DFT results

TiRhNiAl (P4mm) was studied in MACE-MPA-0 (machine-learned potential), where its incompressibility equals 180 GPa.

Ruddlesden–Popper Li2SrNb2O7 (#139) was studied in a calculation of effective masses (r2SCAN on HSE06's structure, without spin-orbit coupling), where its effective hole mass m_h* along the direction of largest mass equals 7.04 mₑ, its separation ΔE between the top valence band and the next lower band at the hole band edge equals 0.10 eV, its minimum interband spacing to the next-higher band over near-edge electron states equals 0.07 eV and its closest approach in energy of the top valence band to the next lower band around the VBM equals 0.00 eV.

Within HSE06, Cs5I4Br (#87) is found to have an average volume per atom of 58 Å3/atom.

Within PBE, hafnium(IV) nitride (#227) is found to have a magnetic moment of 0.0 Bohr magnetons per atom.

In experiments on BiMnO3 (perovskite), the density is 8.43 g/cm³ (from unit-cell volume). Within PBE, monoclinic bismuth manganite (#15) is found to have a D_calc of 8.29 g/cm3, a cohesion energy of 4.56 eV/atom and a D(E_F) of 0.13 per eV per atom.

Within HSE06, a sheet of Ba3SnO4 (at the lattice parameters of Sr3SnO4) is found to have a calculated min. direct gap of 1.828 eV.

In experiments on LiCaAlF6 (colquiriite, P-31c), the density is 2.94 g/cm³ (measured specific gravity). Within r2SCAN, LiCAF (#182) is found to have a D_calc of 2.99 g/cm3, an energy relative to competing phases of 9 meV/atom and a cohesion energy of 5.25 eV/atom.

Cs2PoO3 (#173) was studied in r2SCAN, where its ΔE_f equals -1.4 eV/atom.

Th5Ge3 (#193) was studied in r2SCAN, where its magnetic moment equals 0.0 Bohr magnetons per atom.

Ga2AlN3 (P-3m1) was studied in PBEsol, where its stiffness matrix element C33 equals 565.1 GPa, its stiffness matrix element C44 equals 144.0 GPa, its Poisson's ratio (Voigt–Reuss–Hill average) equals 0.217, its polycrystalline P-wave velocity equals 8.584 km/s, its polycrystalline shear wave velocity equals 5.161 km/s and its Debye temperature Θ_D from the average sound velocity equals 815.6 K.

Within r2SCAN, Ca6SiN2Se (Cmmm) is found to have an average volume per atom of 22 Å3/atom.

Sr3Cr10O16 (#11) was studied in r2SCAN+U (remark: the magnetic order is undecided), where its largest atomic magnetic moment equals 3.69 μB.